First-principles data

[rev-vdW-DF2] alpha-gold monoselenide [#12]: unit cell volume (Z = 8) = 378.9 Å³
[r2SCAN] SrPb3Sb2O [#44]: unit cell volume = 405.4 Å³, number of formula units Z = 2, volume per atom = 28.96 Å³